Calculated properties

Formula & Space group & Case & Method & Frequency ω at which the normalized cumulative κ$_L$ reaches 50% [cm⁻¹] & Frequency ω at which the normalized cumulative κ$_L$ reaches 90% [cm⁻¹] \\
\hline
PdAl & P213 & at 300 K & r²SCAN & 67 & 108 \\
BeMgS$_2$ & I-42d, No. 122 & T/K = 600 & r²SCAN & 87 & 234 \\
InMnAg$_2$Se$_4$ & I-4, No. 82 & T/K = 300 & r2SCAN+rVV10 & 20 & 76 \\
Be$_2$Na$_4$K$_2$O$_5$ & P4$_2$/mnm, No. 136 & T/K = 600 & r²SCAN & 54 & 192 \\